Computed values

Calculations on Ca4MgTe4S (Immm) with HISS (remark: doubtful: the cell and its end members may not have kept one structure) yield a mixing energy relative to Ca4MgS5 and Ca4MgTe5 in the Immm structure of 34.86 meV per atom.